First-principles data

TiNb2Sb (space group Ama2) was studied in r2SCAN meta-GGA, where its number of electrons in occupied 3d states per Ti atom equals 2.9, its normalized first moment of the occupied Ti 3d projected density of states about EF equals -1.35 eV, its number of electrons in occupied 4d states per Nb atom equals 4.5, its normalized first moment of the occupied Nb 4d projected density of states about EF equals -1.82 eV, its number of electrons in occupied 5s states per Sb atom equals 1.4 and its normalized first moment of the occupied Sb 5s projected density of states about EF equals -10.57 eV. Within r2SCAN+rVV10, SnK2AsH (space group P2_1/m) is found to have a mean Bader atomic volume of potassium of 23.4 Å3, a mean Bader atomic volume of tin of 37.1 Å3, a mean Bader atomic volume of arsenic of 43.9 Å3 and a mean Bader atomic volume of hydrogen of 13.0 Å3.